PBEsol+DMFT gives SrNiPdSi (P-3m1) an electronic specific-heat coefficient γ of 6.128 mJ/(mol K²).

r²SCAN predicts that monoclinic CuNb2O6 (P21/c) has a S$_{vib}$(50 K) of 9.0 J/(mol K), a S$_{vib}$(100 K) of 36.9 J/(mol K), a S$_{vib}$(200 K) of 105.3 J/(mol K), a S$_{vib}$(298 K) of 165.6 J/(mol K), a S$_{vib}$(600 K) of 299.7 J/(mol K) and a S$_{vib}$(1000 K) of 407.7 J/(mol K).

r²SCAN gives hexagonal Na1 Rh6 Si4 (P$\bar{6}$m2) an energy above the convex hull of 0.0 meV atom⁻¹, a cohesive energy of the solid of 5.55 eV/atom, a density of states at the Fermi energy of 0.33 per eV per atom, a Sommerfeld parameter γ from the bare DOS at E$_F$ of 8.5 mJ/(mol K²) and a mass density of 8.01 g/cc.

r²SCAN predicts that tetragonal Ga1 Ir2 Ni4 Si1 (P$\bar{4}$m2) has an energy above the convex hull of 45 meV atom⁻¹, a cohesive energy of the solid of 5.36 eV/atom, a density of states at the Fermi energy of 0.88 per eV per atom, a Sommerfeld parameter γ from the bare DOS at E$_F$ of 16.56 mJ/(mol K²), a mass density of 12.36 g/cc and a SOC-corrected formation energy of -0.308 eV/atom.

r²SCAN gives rhombohedral Cu2 Mg3 (R$\bar{3}$) an energy above the convex hull of 93 meV atom⁻¹, a cohesive energy of the solid of 2.59 eV/atom, a density of states at the Fermi energy of 0.33 per eV per atom, a Sommerfeld parameter γ from the bare DOS at E$_F$ of 3.90 mJ/(mol K²) and a mass density of 3.81 g/cc.

r²SCAN gives monoclinic Ca2 O6 Rh1 Ti1 (P2$_1$/c) an energy above the convex hull of 22 meV atom⁻¹, a cohesive energy of the solid of 5.79 eV/atom, a density of states at the Fermi energy of 0.40 per eV per atom, a Sommerfeld parameter γ from the bare DOS at E$_F$ of 9.4 mJ/(mol K²) and a mass density of 4.85 g/cc.

a learned potential, quasi-harmonic to first order, at constant pressure, without any electrons' part, on a structure that the potential relaxed and DFT didn't predicts that orthorhombic In5 Li5 Ni3 O15 Zn2 (Imm2) has a heat capacity at constant pressure at 300 K by a learned potential of 615 J/(mol K).

r²SCAN predicts that tetragonal Ni4 Sc5 Zn1 (P4/mmm) has an energy above the convex hull of 5 meV atom⁻¹, a cohesive energy of the solid of 4.47 eV/atom, a density of states at the Fermi energy of 0.73 per eV per atom, a Sommerfeld parameter γ from the bare DOS at E$_F$ of 17.2 mJ/(mol K²) and a mass density of 5.40 g/cc.

r²SCAN predicts that orthorhombic Au2 Pd8 Se1 (Imm2) has an energy above the convex hull of 42 meV atom⁻¹, a cohesive energy of the solid of 3.91 eV/atom, a density of states at the Fermi energy of 0.46 per eV per atom, a Sommerfeld parameter γ from the bare DOS at E$_F$ of 12.0 mJ/(mol K²), a mass density of 12.36 g/cc and a SOC-corrected formation energy of -0.079 eV/atom.

When V2O4 (P21/c) is measured, the heat capacity is 117.1 J/(mol K) (298 K). r2SCAN+U predicts that monoclinic O2 V1 (C2/c) has an isochoric molar heat capacity at 50 K of 4.8 J/(mol K), an isochoric molar heat capacity at 100 K of 18.9 J/(mol K), an isochoric molar heat capacity at 200 K of 41.7 J/(mol K), an isochoric molar heat capacity at 298 K of 54.0 J/(mol K), an isochoric molar heat capacity at 600 K of 67.8 J/(mol K) and an isochoric molar heat capacity at 1000 K of 72.0 J/(mol K).

r2SCAN+U gives MnTi(SO4)3 (R3c) an isochoric molar heat capacity at 50 K of 51 J/(mol K), an isochoric molar heat capacity at 100 K of 121 J/(mol K), an isochoric molar heat capacity at 200 K of 212 J/(mol K), an isochoric molar heat capacity at 298 K of 272 J/(mol K), an isochoric molar heat capacity at 600 K of 360 J/(mol K) and an isochoric molar heat capacity at 1000 K of 398 J/(mol K).

r²SCAN gives orthorhombic C1 Ga1 Ti3 (Cmmm) an energy above the convex hull of 83 meV atom⁻¹, a cohesive energy of the solid of 5.58 eV/atom, a density of states at the Fermi energy of 0.53 per eV per atom, a Sommerfeld parameter γ from the bare DOS at E$_F$ of 6.25 mJ/(mol K²) and a mass density of 5.21 g/cc.

r²SCAN predicts that orthorhombic Au4 Si2 Y1 (Cmmm) has an energy above the convex hull of 0.0 meV atom⁻¹, a cohesive energy of the solid of 4.35 eV/atom, a density of states at the Fermi energy of 0.28 per eV per atom, a Sommerfeld parameter γ from the bare DOS at E$_F$ of 4.55 mJ/(mol K²), a mass density of 12.14 g/cc and a SOC-corrected formation energy of -0.492 eV/atom.

PET-OMAD-S (machine-learned potential) predicts that WTi2Pt (P4/mmm) has a frequency of the lowest Γ-point optical mode (negative values denote imaginary frequencies) of 120.3 cm-1, a mean linear thermal expansivity at 300 K of 8.772 ×10⁻⁶ K⁻¹, a Grüneisen parameter at 300 K of 1.980, a Cp (300 K) of 95.04 J/(mol K) and an entropy at 298.15 K of 132.48 J/(mol K).

When unstrained MnSi (P213) is measured, the Sommerfeld coefficient is 36.4 mJ/(mol K²) (heat capacity). PBEsol+DMFT predicts that B20 MnSi (+1% uniaxial strain along [001]) has an electronic specific-heat coefficient γ of 11.068 mJ/(mol K²).

In experiments on C1 V2 (phase not stated), the heat capacity is 55.9 J/(mol K) (298 K). r²SCAN gives trigonal C1 V2 (P$\bar{3}$m1) a C$_p$(300 K) of 55.8 J/(mol K), a specific heat (300 K) of 0.491 kJ/(kg K) and a molar electronic heat capacity C$_e$ of 0.9 J/(mol K).